We ran WC on Cl1 F1 O6 Sc2 Se2 (Pm) (remark: doubtful: it includes the strain energy of another functional's geometry) and found that its alloy formation enthalpy from the P-1 parent compounds ScSeO3F and ScSeO3Cl is 49.01 meV/atom.